HSE06 gives ordered Ga₀.₅Al₀.₅P in P2/m a volume of the conventional unit cell (8 atoms) of 166.8 Å³ and a volume per atom of 20.85 Å³.

PBE gives As₂GeO₅ in I4̄ a volume of the conventional unit cell (Z = 4) of 813.1 Å³.

PET-OMAD-S (machine-learned potential) gives CuMgPtSc in F4̄3m a volume of the conventional unit cell of 256.2 Å³ and a number of formula units Z of 4.

PBE gives PbF4 in F222 a volume of the conventional unit cell of 2034 Å³, a number of formula units Z of 16 and a volume per atom of 25.43 Å³.

PET-MAD-S 1.6 (machine-learned potential) predicts that As₄Na₄SbV in I222 has a volume of the conventional unit cell of 536.0 Å³ and a number of formula units Z of 2.

r²SCAN+D3(BJ) predicts that ZnSn3O4 in I4mm has a volume of the conventional unit cell (Z = 2) of 267.4 Å³.

r2SCAN gives LiO₃Ru in Pnma a volume of the conventional unit cell (20 atoms) of 187.9 Å³.

PBE predicts that AgBiS₂ in R3̄m has a volume of the conventional unit cell (hexagonal axes, Z = 3) of 352.3 Å³.

MACE-MPA-0 (machine-learned potential) predicts that ordered Ba₀.₅Ca₀.₅ZrO₃ in Pmm2 has a volume of the conventional unit cell of 151.4 Å³ and a number of atoms in the cell of 10.

PBEsol predicts that BaSc2ZrO6 in Pmc21 has a volume of the conventional unit cell (20 atoms) of 251.8 Å³.

r²SCAN+rVV10 predicts that AsCdSn₂ in P3̄m1 has a volume of the conventional unit cell (8 atoms) of 242.8 Å³.

HSE06 predicts that PbCu2O3 in Cmmm has a volume of the conventional unit cell (Z = 2) of 165.0 Å³.

HSE06 gives Co₃Mo₄NiRh₈ in Cm (remark: doubtful) a volume of the conventional unit cell (32 atoms) of 430.2 Å³.

r2SCAN predicts that Co₄MgZr₃ in R3̄m has a volume of the conventional unit cell (hexagonal axes, Z = 3) of 376.8 Å³ and a volume per atom of 15.70 Å³.

PBEsol gives Hf4FeCu3 in Pmmm a volume of the conventional unit cell of 127.2 Å³ and a number of formula units Z of 1.

r2SCAN predicts that FeK₂NiO₄ in I4̄ has a volume of the conventional unit cell (Z = 2) of 243.2 Å³.

r²SCAN+rVV10 gives AcAs₃Ba₃ in R3c a volume of the conventional unit cell (hexagonal axes) of 1430 Å³ and a number of atoms in the cell of 42.

r2SCAN gives NaAgSi2O3Se2 in P2 a volume of the conventional unit cell of 374.0 Å³, a number of atoms in the cell of 18 and a volume per atom of 20.78 Å³.

r²SCAN+D4 predicts that SSiTe in P2₁/c has a volume of the conventional unit cell of 354.7 Å³ and a number of formula units Z of 4.

PBEsol gives CaSe₆Sr₅ in P6̄2m a volume of the conventional unit cell (12 atoms) of 350.8 Å³.

PET-OMAD-S (machine-learned potential) predicts that half-Heusler HfRhAs in F-43m has a volume of the conventional unit cell of 217.3 Å³ and a number of formula units Z of 4.

PBE+D3(BJ) predicts that BiSbTeSe2 in R3m has a volume of the conventional unit cell (hexagonal axes) of 433.1 Å³ and a number of formula units Z of 3.

MACE-MPA-0 (machine-learned potential) predicts that Ga₆O in R3̄m has a volume of the conventional unit cell (hexagonal axes) of 891.9 Å³ and a number of formula units Z of 6.

MS2 predicts that delta-H₂Nb has a volume of the conventional unit cell of 93.04 Å³ and a number of atoms in the cell of 12.

r2SCAN predicts that Cu₄La₃ in Cmcm has a volume of the conventional unit cell (Z = 4) of 614.6 Å³.

r2SCAN predicts that SnSrZn in P6₃/mmc has a volume of the conventional unit cell (6 atoms) of 169.3 Å³.

PET-OMAD-S (machine-learned potential) predicts that Al₂As₅Ga₂In in Cm has a volume of the conventional unit cell of 476.1 Å³ and a number of formula units Z of 2.

r2SCAN predicts that L12 ScGa3 in Pm-3m has a volume of the conventional unit cell of 67.87 Å³, a number of atoms in the cell of 4 and a volume per atom of 16.97 Å³.

LDA predicts that V3Zn6Al2Ga in C2/m has a volume of the conventional unit cell of 315.1 Å³ and a number of atoms in the cell of 24.

r²SCAN+D4 gives Cl₆CuNb in R3 a volume of the conventional unit cell (hexagonal axes, 24 atoms) of 590.4 Å³.

PBE gives CoGeNiSi in P2₁ a volume of the conventional unit cell of 95.80 Å³, a number of atoms in the cell of 8 and a volume per atom of 11.97 Å³.

PBE predicts that Rh₂Ta₉W₅ in I4/mmm has a volume of the conventional unit cell (32 atoms) of 543.0 Å³.